Simulation summary

According to hybrid DFT (HSE06), the random-alloy phase of CuAlTeS (I4̄2d) has a calculated band gap with SOC of 2.04 eV. According to hybrid DFT (HSE06), La₄SSiTe₂ (P2/m) has a calculated band gap with SOC of 0.00 eV. At the DFT (r2SCAN) level, Ta2CrMn8Al (Cm) shows a calculated band gap with SOC of 0.00 eV. At the hybrid DFT (HSE06) level, Y3Bi2P (P-3m1) shows a calculated band gap with SOC of 0.00 eV. According to DFT (r2SCAN), Fe₃Ni₄Pt₄ (Immm) has a calculated band gap with SOC of 0.00 eV. At the DFT (r2SCAN) level, CeIn₅Ir (P4/mmm) shows a calculated band gap with SOC of 0.00 eV. Experimentally, it has a band gap of 0 eV (HoCoGa5 type, a metal, no gap). At the DFT (r2SCAN) level, Ga₂Hf₆Ir (P6̄2m) shows a calculated band gap with SOC of 0.00 eV. According to DFT (r2SCAN), CeLaRu₂Sn₂ (Cm) has a calculated band gap with SOC of 0.00 eV. At the DFT (r2SCAN) level, Ni₂PtSc₄Zn (R3̄m) shows a calculated band gap with SOC of 0.00 eV. According to DFT (r2SCAN), Ir₂RuZn (P4/mmm) has a calculated band gap with SOC of 0.00 eV. According to hybrid DFT (HSE06), AuClTe₂ (Cmcm) has a calculated band gap with SOC of 0.00 eV. At the DFT (r2SCAN) level, Au₂CaGa₃ (C2/m) shows a calculated band gap with SOC of 0.00 eV. At the DFT (r2SCAN) level, Hf₇N₈ (P1̄) shows a calculated band gap with SOC of 0.00 eV. At the r2SCAN+rVV10 level, Ce₅Sb₃ (P6₃/mcm) shows a calculated band gap with SOC of 0.00 eV. At the r2SCAN+rVV10 level, Ag₂Te₃ (R3̄m) shows a calculated band gap with SOC of 0.00 eV. According to hybrid DFT (HSE06), GeNbTe (P4/nmm) has a calculated band gap with SOC of 0.00 eV. According to hybrid DFT (HSE06), Ag₃S₃Te (P2₁/m) has a calculated band gap with SOC of 0.00 eV. According to r2SCAN+rVV10, Bi₄In₂Ra₃ (C2/m) has a calculated band gap with SOC of 0.00 eV. According to hybrid DFT (HSE06), the random-alloy phase of Hf₀.₀₇₁Ge₀.₉₂₉O₂ (P4₂/mnm) has a calculated band gap with SOC of 3.75 eV and a calculated band-gap bowing of 1.88 eV. At the HSE06+D3 level, Ga₁₂PoS₁₁ (P321) shows a calculated band gap with SOC of 1.68 eV, a crystallographic density Dx of 4.43 g/cm3 and a ΔE vs. competing phases of 18 meV per atom. At the DFT (r2SCAN) level, CeK₃O₉Ta₂ (P3̄m1) shows a calculated band gap with SOC of 0.00 eV. According to hybrid DFT (HSE06), Cs₄Cu₁₂O₃₂Rb₈SbV₇ (R3m) has a calculated band gap with SOC of 3.30 eV. According to r2SCAN+rVV10, AuNb₂Se₆ (C2/m) has a calculated band gap with SOC of 0.00 eV. At the r2SCAN+U level, Ba₂FeO₆Pt (Fm3̄m) shows a calculated band gap with SOC of 0.00 eV. According to DFT (r2SCAN), IrMoNiV (Pmmm) has a calculated band gap with SOC of 0.00 eV. At the DFT (r2SCAN) level, AlAu₃Ca₂Ge₄ (P4̄m2) shows a calculated band gap with SOC of 0.00 eV. According to hybrid DFT (HSE06), the random-alloy phase of MoTe₀.₇₂₇Se₁.₂₇₃ (R3m) has a calculated band gap with SOC of 1.36 eV, a calculated Eg (direct) of 1.72 eV and a calculated band-gap bowing of -0.10 eV. According to DFT (r2SCAN), CuHf₄MnP₂ (Pm) has a calculated band gap with SOC of 0.00 eV. According to DFT (r2SCAN), AuC₂GaMn₄ (P6̄m2) has a calculated band gap with SOC of 0.00 eV. At the B3LYP level, Al₁₆AuCu₁₅S₈Se₂₄ (P1) shows a calculated band gap with SOC of 2.53 eV, a crystallographic density Dx of 4.37 g/cm3 and a ΔE vs. competing phases of 16 meV per atom. At the hybrid DFT (HSE06) level, the random-alloy phase of AgAl₀.₂₅In₀.₇₅Te₂ (I4̄2d) shows a calculated band gap with SOC of 1.03 eV and a calculated band-gap bowing of 0.31 eV. According to r2SCAN+rVV10, Nb₂Se₆W (C2/m) has a calculated band gap with SOC of 0.00 eV.